Simulation summary

[DFT (r2SCAN)] GaGe5Mn6Sc (P-6m2): modulus of rigidity (G) = 92.2 GPa, modulus of elasticity = 224 GPa, Poisson's coefficient ν = 0.21, theoretical density = 7.21 g cm⁻³, bulk modulus B = 131 GPa, universal anisotropy index A^U = 0.04
[r²SCAN+rVV10] CaNiSrZn (R3m): modulus of rigidity (G) = 11.7 GPa, modulus of elasticity = 31.1 GPa, Poisson's coefficient ν = 0.32, theoretical density = 3.68 g cm⁻³, bulk modulus B = 27.5 GPa, universal anisotropy index A^U = 1.3